Simulation summary

When AgHg2GaTe4 in I-42m is calculated with r²SCAN+rVV10, the compression modulus is 46 GPa.
We ran r2SCAN meta-GGA on CaMgPtSn in Cmc2₁, #36 and found that its compression modulus is 69 GPa.
When Cu₂Ge₂As₃P in C2, #5 is calculated with r2SCAN meta-GGA, the compression modulus is 79 GPa.
We ran r²SCAN+rVV10 on Zn₂NI in Pbca, #61 and found that its compression modulus is 66 GPa.